DFT results

Within r²SCAN, La<sub>2</sub>Pd<sub>2</sub>Y<sub>3</sub> in #2 is found to have a unit cell volume (Z = 1) of 199.5 Å³.